Computed values

According to r2SCAN, Al2Ga2N2PAs in Fmm2, orthorhombic has a volume of the conventional unit cell (Z = 4) of 498.3 Å³.

At the r2SCAN level, Hf6ScInN2 in Amm2 shows a conventional cell volume of 364.3 Å³, a number of formula units Z of 2 and a volume per atom of 18.21 Å³.